Calculations on LuBO3 [Pmmn] with PBEsol yield a lowest optical phonon at the zone centre (negative if imaginary) of 84.51 cm⁻¹, a mean linear thermal expansion coefficient at 300 K of 3.971 10⁻⁶/K, a mean Grüneisen parameter at 300 K of 0.685, a heat capacity at constant pressure at 300 K of 83.75 J/(mol K) and an entropy at 298.15 K of 93.10 J/(mol K). In experiments on LuBO3 (pseudovaterite), the linear thermal expansion coefficient is 9 10⁻⁶/K (along a).
Calculations on Au₂Ag₃Sc₃ [P6̄2m, hexagonal] with r2SCAN yield an energy above hull of 55 meV/atom, a cohesive energy of 3.94 eV/atom, a states at Fermi level of 0.54 per eV per atom, an unenhanced Sommerfeld coefficient of 10.16 mJ/(mol K²), a density of 9.03 g/cm³ and a formation energy with spin-orbit coupling of -0.528 eV/atom.
With r2SCAN, harmonic, we obtain for In₂Y₅O₂ [Imma, orthorhombic] a ratio of the lowest phonon gap's upper edge to its lower (1 if there is no gap) by r2SCAN of 1.28, a zero-point energy by r2SCAN of 32.5 meV per atom and a vibrational entropy at 298 K by r2SCAN of 314.1 J/(mol K).
Calculations on a-Ge₁₃Te₃₇S₅₀ (at.%) with r2SCAN+rVV10 (remark: a learned potential made the glass) yield a vibrational entropy at 300 K of 4.70 k_B per atom and a zero-point energy of 32.4 meV/atom.